{"compound": "cubic Cs2TlScF6 (cesium thallium scandium fluoride)", "space_group": "Fm-3m, no. 225", "method": "r²SCAN+rVV10", "formation enthalpy [eV/atom]": -3.38}
{"compound": "orthorhombic In4Ba5Te4S7", "space_group": "Imm2, no. 44", "method": "HSEsol", "formation enthalpy [eV/atom]": -1.50}
{"compound": "triclinic KMnC2O6", "space_group": "P-1, no. 2", "method": "r²SCAN+U", "formation enthalpy [eV/atom]": -1.82}
{"compound": "Rb3KNb4N8", "space_group": "P212121", "method": "r2SCAN meta-GGA", "formation enthalpy [eV/atom]": -1.00}
{"compound": "FeNbO4", "space_group": "I41md", "method": "r²SCAN+rVV10", "formation enthalpy [eV/atom]": -2.41}
{"compound": "α-KNO3", "space_group": "Pnma", "method": "r2SCAN meta-GGA", "formation enthalpy [eV/atom]": -1.06, "experimental value": "formation enthalpy -495 kJ/mol (orthorhombic)"}
{"compound": "Mg2SnO4", "space_group": "Cmmm", "method": "r2SCAN meta-GGA", "formation enthalpy [eV/atom]": -2.39}
{"compound": "AlSnSbO6", "space_group": "P312", "method": "HSE06 hybrid DFT", "formation enthalpy [eV/atom]": -1.95}
{"compound": "ZrTiSb", "space_group": "I4/mmm", "method": "DFT (PBE)", "formation enthalpy [eV/atom]": -0.64}
{"compound": "hexagonal NaBaP (sodium barium phosphide)", "space_group": "P-62m, no. 189", "method": "optB86b-vdW", "formation enthalpy [eV/atom]": -0.87}
{"compound": "orthorhombic Ba2CaTi3O9 (barium calcium titanium oxide)", "space_group": "Pmm2, no. 25", "method": "DFT-LDA", "formation enthalpy [eV/atom]": -3.49}
{"compound": "K2NiF4-type SnBa2O4", "method": "DFT (PBE)", "formation enthalpy [eV/atom]": -2.34}
{"compound": "layered NbLiO2", "method": "DFT (PBEsol)", "formation enthalpy [eV/atom]": -2.53}
{"compound": "tetragonal intermetallic Ba5Pt2Tl", "space_group": "I4/mcm, no. 140", "method": "r2SCAN meta-GGA", "formation enthalpy [eV/atom]": -0.66}
{"compound": "hexagonal intermetallic UTc2Ga", "space_group": "P6_3/mmc, no. 194", "method": "DFT (PBE)", "formation enthalpy [eV/atom]": -0.20}
{"compound": "tetragonal W2P (tungsten phosphide)", "space_group": "P4/nmm, no. 129", "system": "no spin", "method": "DFT (PBE)", "formation enthalpy [eV/atom]": -0.15}